First-principles data

crystal, space group, method, result
InPd3As3, Pm, r2SCAN+rVV10, unit cell volume 1014 Å³; number of formula units Z 8
Ca6ZnGa, I4/mmm, r²SCAN, cell volume V (Z = 2) 531.7 Å³; volume per atom 33.23 Å³
Ga3AgSr, I4mm, PBEsol, unit cell volume 208.5 Å³; number of formula units Z 2; volume per atom 20.85 Å³
β-potassium chromate, -, MS2, unit cell volume (Z = 4) 467.0 Å³; volume per atom 16.68 Å³
Bi3Dy5, Pnma, r2SCAN+rVV10, cell volume (32 atoms) 918.1 Å³
ordered HgS0.375Se0.375Te0.25, P3m1, PBE, volume of the conventional unit cell 493.3 Å³; number of atoms in the cell 16
PtZrGe, F-43m, PW91, cell volume V 240.1 Å³; number of formula units Z 4; volume per atom 20.01 Å³
TaNi2, Cmmm, r2SCAN+rVV10, unit cell volume 152.5 Å³; number of formula units Z 4
Mo4Gd4O11, Pbam, r2SCAN+U, unit-cell volume (Z = 4) 1031 Å³
Cu3MnGe2, P4mm, r2SCAN+rVV10, unit-cell volume 82.92 Å³; number of atoms in the cell 6
SnHgI2, P-3m1, r2SCAN+rVV10, cell volume (8 atoms) 379.4 Å³
Rh3CuSc2Si4, C222, HSE06, conventional cell volume (Z = 2) 302.5 Å³
Al3RuTa2, R-3m, HSE06, cell volume (hexagonal axes) 273.9 Å³; number of formula units Z 3; volume per atom 15.22 Å³
Sn2ZnNa6, C2/m, PBE, cell volume V (18 atoms) 518.3 Å³
ordered Sn0.25Si0.75C, P3m1, LDA, unit cell volume 91.56 Å³; number of atoms in the cell 8; volume per atom 11.45 Å³
GaZnCa4, P4/mmm, r²SCAN, cell volume V (Z = 1) 181.3 Å³
CuBiCs2Cl6, P6_3mc, r2SCAN+rVV10, cell volume V (20 atoms) 576.6 Å³
Zr4BN3, Cmcm, r²SCAN, volume of the conventional unit cell (Z = 4) 398.1 Å³
GaAlN2, Cm, PBEsol, conventional cell volume 268.0 Å³; number of formula units Z 6
BiCrS2, R-3m, r²SCAN, "unit cell volume (hexagonal axes, Z = 3) 262.8 Å³"
Sr3Cu3Mn2O4S3, Pmm2, r²SCAN, conventional cell volume 230.4 Å³; number of atoms in the cell 15; volume per atom 15.36 Å³
Sr2BN2Br, R-3m, HSE06, "volume of the conventional unit cell (hexagonal axes, Z = 3) 392.2 Å³; volume per atom 21.79 Å³"
Mo3ZrN3, P4mm, r²SCAN, volume of the unit cell 81.27 Å³; number of atoms in the cell 7; volume per atom 11.61 Å³
Nb3Sc2Si3, Amm2, r²SCAN, unit-cell volume 553.9 Å³; number of atoms in the cell 32
AlGa3BSb5, R3m, PET-OMAD-S (machine-learned potential), "unit cell volume (hexagonal axes, Z = 3) 790.7 Å³"
fct iron platinum, -, MACE-MPA-0 (machine-learned potential), unit cell volume (Z = 1) 28.16 Å³; volume per atom 14.08 Å³
VGa3O7, R3m, r²SCAN, "unit cell volume (hexagonal axes, Z = 3) 391.7 Å³"
CaBa4Cl10, R-3m, r2SCAN+rVV10, unit cell volume (hexagonal axes) 1383 Å³; number of formula units Z 3; volume per atom 30.74 Å³
Mg2CdPuO6, R3, r²SCAN, volume of the conventional unit cell (hexagonal axes) 365.7 Å³; number of atoms in the cell 30
V2HfScP2, I4mm, r2SCAN+SOC, unit cell volume (12 atoms) 181.0 Å³; volume per atom 15.08 Å³
Ni2NH, P-4m2, BLYP, conventional cell volume 35.58 Å³; number of atoms in the cell 4
SnSc2PbO6, R3, SevenNet-0 (machine-learned potential), cell volume (hexagonal axes) 404.6 Å³; number of formula units Z 3; volume per atom 13.49 Å³